Within r²SCAN, monoclinic OsP3 (P2_1/c, monoclinic) is found to have an E_f of -0.48 eV atom⁻¹.